Calculated properties

- CaPbI4 [C2/m]: r2SCAN+rVV10 magnetic moment 0.00 μ_B/atom
- tetragonal Co2MnScC [P4/mmm]: r2SCAN meta-GGA computed energy band gap 0.00 eV
- cubic Rh7Ge [Fm-3m]: r2SCAN meta-GGA 400–700 nm absorption cross section per volume of a sphere in water in the small-particle limit 11 μm²/μm³, 700–1350 nm absorption cross section per volume of a sphere in water in the small-particle limit 2.1 μm²/μm³
- hexagonal Al2PtPdTi2 [P-6m2]: r2SCAN meta-GGA d ln M/d ln V 2.70, bulk modulus B 154 GPa
- CuGaSn [F-43m]: r2SCAN meta-GGA c44 26.03 GPa, Poisson's ratio (Hill) 0.354, longitudinal acoustic velocity (polycrystalline average) 3.897 km/s, polycrystalline shear wave velocity 1.851 km/s, elastic-constant Debye temperature TD 232.5 K
- orthorhombic CsN3O4 [Pca21]: r2SCAN meta-GGA elastic stiffness constant C11 30.4 GPa, elastic stiffness constant C12 7.1 GPa, elastic stiffness constant C13 9.5 GPa, elastic stiffness constant C22 22.6 GPa, elastic stiffness constant C23 8.6 GPa, elastic stiffness constant C33 24.7 GPa
- orthorhombic NdSeCl [Pnma]: HSE06 hybrid DFT (remark: 4f levels left out) computed minimum direct energy gap 3.19 eV
- monoclinic U2LaK3Te6 [C2/m]: r2SCAN+rVV10 per-atom electron population of the occupied U(5f) states 3.2, barycentre of the filled part of the U 5f band referenced to the valence band edge Ev -0.22 eV, per-atom electron population of the occupied Te(5s) states 1.7, barycentre of the filled part of the Te 5s band referenced to the valence band edge Ev -10.99 eV, per-atom electron population of the occupied Te(5p) states 4.7, barycentre of the filled part of the Te 5p band referenced to the valence band edge Ev -2.60 eV
- orthorhombic Pt5Rh2Fe2 [Fmmm]: r2SCAN meta-GGA absolute value of the spin moment μS at the Fe site (SOC included) 3.45 μ_B, absolute value of the spin moment μS at the Rh site (SOC included) 0.55 μ_B, absolute value of the spin moment μS at the Pt site (SOC included) 0.31 μ_B, total spin magnetic moment with spin-orbit coupling 9.23 μB per formula unit
- L12 Pt3Ti: the RPA on formation and cohesion (on r2SCAN's orbitals) (remark: from hcp Ti) random-phase-approximation (RPA) formation energy -0.88 eV/atom
- rhombohedral RbKB2H8 [R-3m]: r2SCAN meta-GGA per-atom electron population of the occupied Rb(4p) states 6.0, barycentre of the filled part of the Rb 4p band referenced to the valence band edge Ev -8.06 eV, per-atom electron population of the occupied K(3p) states 6.0, barycentre of the filled part of the K 3p band referenced to the valence band edge Ev -10.73 eV, per-atom electron population of the occupied B(2p) states 2.9, barycentre of the filled part of the B 2p band referenced to the valence band edge Ev -0.48 eV
- tetragonal Pt3LaB [P4mm]: DFT-LDA cell volume per atom 16.0 A^3/atom